Calculated properties

## NbSeSH (R3m)
HSE06+D3 results
average electron effective mass: 0.63 m_e